We ran PET-OMAD-S (machine-learned potential) on red copper oxide (space group Pn3̄m, cubic) and found that its volume of the conventional unit cell (Z = 2) is 75.40 Å³ and its volume per atom is 12.57 Å³.
We ran RPBE on ordered Ta₀.₅Nb₀.₅Sb (space group Imm2, orthorhombic) and found that its cell volume (8 atoms) is 174.2 Å³ and its volume per atom is 21.78 Å³.
When Pt₉Pd₃Sc₂Mg₂ (space group I4/mmm, tetragonal) is calculated with HSE06, the cell volume is 492.9 Å³, the number of atoms in the cell is 32 and the volume per atom is 15.40 Å³.
We ran PET-MAD-S 1.6 (machine-learned potential) on Zr₂N₂O (space group Pnma, orthorhombic) and found that its volume of the unit cell is 225.0 Å³, its number of formula units Z is 4 and its volume per atom is 11.25 Å³.
We ran LDA on CdLi₂Sb (space group Fm3̄m, cubic) and found that its volume of the conventional unit cell (16 atoms) is 287.0 Å³.
When Al7In (space group Fm-3m) is calculated with SOGGA, the cell volume (32 atoms) is 549.8 Å³ and the volume per atom is 17.18 Å³.
We ran PBEsol on AuPtIrZr (space group Pmmm, orthorhombic) and found that its unit cell volume is 64.70 Å³ and its number of atoms in the cell is 4.
When NbAu₃Se₄ (space group P4̄3m, cubic) is calculated with r2SCAN, the unit cell volume (8 atoms) is 222.8 Å³.